First-principles data

ferroelectric LiNbO3 (R3c), Hf on Li's site
functional: HSE06
zero-phonon energy for hole capture at a centre of charge +2: 4.15 eV
Franck-Condon shift d$_{FC}$ for capture of a hole by a center of charge +2: 0.46 eV
mean phonon energy of the q → q + 1 hole-capture transition with q = +2: 80 meV
Huang–Rhys factor (lower bound) for hole capture in the +2 charge state: 5.8
classical activation barrier to radiationless hole capture at a centre of charge +2: 7.35 eV
luminescence band maximum for radiative capture of a hole by the defect with charge +2: 3.69 eV

β-GeSe$_2$ (P2$_1$/c, No. 14), selenium monovacancy, crystallographic site 4e, x/a = 0.17, y/b = 0.02, z/c = 0.19
functional: r2SCAN+rVV10 with HSE06 band edges
remark: further charges may be stable
zero-phonon energy for hole capture at a centre of charge -1: 1.82 eV
Franck-Condon shift d$_{FC}$ for capture of a hole by a center of charge -1: 0.53 eV
mean phonon energy of the q → q + 1 hole-capture transition with q = -1: 18 meV
classical activation barrier to radiationless hole capture at a centre of charge -1: 0.78 eV
luminescence band maximum for radiative capture of a hole by the defect with charge -1: 1.29 eV
emission FWHM at room temperature for hole capture in charge state -1: 0.40 eV

cotunnite HfO2 (Pnma), S on O's site, site 4c at 0.48 0.25 0.84
functional: r2SCAN with HSE06 band edges
remark: further charges may be stable
0–0 transition energy for electron capture starting from charge state +2: 3.16 eV
relaxation energy for electron capture in charge state +2: 2.70 eV
mean phonon energy E$_{ph}$ for capture of an electron by the +2 charge state: 43 meV
Huang–Rhys factor S (lower bound, electron capture, q = +2): 62.1
classical barrier for nonradiative electron capture in the +2 charge state: 0.02 eV

Sr2Sc2(B2O5)(BO3)2 (P-1), Sr vacancy
functional: r2SCAN with HSE06 band edges
remark: further charges may be stable
0–0 transition energy for electron capture starting from charge state -1: 4.52 eV
relaxation energy for electron capture in charge state -1: 1.49 eV
mean phonon energy E$_{ph}$ for capture of an electron by the -1 charge state: 87 meV
Huang–Rhys factor S (lower bound, electron capture, q = -1): 17.0
classical barrier for nonradiative electron capture in the -1 charge state: 1.54 eV
luminescence peak if a centre of charge -1 captures an electron radiatively: 3.03 eV

CaAu$_2$O$_4$ (I4$_1$/a, No. 88), substitutional chlorine impurity at the oxygen site
functional: r2SCAN with HSE06 band edges
zero-phonon energy for hole capture at a centre of charge 0: 2.50 eV
mean phonon energy of the q → q + 1 hole-capture transition with q = 0: 50 meV
luminescence band maximum for radiative capture of a hole by the defect with charge 0: 1.84 eV

InSb$_2$S$_4$Cl (C2/m, No. 12), substitutional tin impurity at the antimony site, atomic position 4i: 0.45, 0, 0.22
functional: r2SCAN+rVV10 with HSE06 band edges
remark: further charges may be stable
0–0 transition energy for electron capture starting from charge state 0: 1.55 eV
relaxation energy for electron capture in charge state 0: 0.50 eV
mean phonon energy E$_{ph}$ for capture of an electron by the 0 charge state: 25 meV
Huang–Rhys factor S (lower bound, electron capture, q = 0): 20.4
classical barrier for nonradiative electron capture in the 0 charge state: 0.55 eV
luminescence peak if a centre of charge 0 captures an electron radiatively: 1.05 eV

yttrium aluminium monoclinic (Y$_4$Al$_2$O$_9$), yttrium monovacancy, crystallographic site 4e, x/a = 0.41, y/b = 0.63, z/c = 0.06
functional: r2SCAN with HSE06 band edges
0–0 transition energy for electron capture starting from charge state -2: 4.23 eV
mean phonon energy E$_{ph}$ for capture of an electron by the -2 charge state: 46 meV
luminescence peak if a centre of charge -2 captures an electron radiatively: 2.96 eV

rutile TiO$_2$, substitutional iron impurity at the titanium site
functional: r2SCAN with HSE06 band edges
remark: further charges may be stable
0–0 transition energy for electron capture starting from charge state 0: 2.26 eV
relaxation energy for electron capture in charge state 0: 1.14 eV
mean phonon energy E$_{ph}$ for capture of an electron by the 0 charge state: 74 meV
Huang–Rhys factor S (lower bound, electron capture, q = 0): 15.3
classical barrier for nonradiative electron capture in the 0 charge state: 0.28 eV
luminescence peak if a centre of charge 0 captures an electron radiatively: 1.13 eV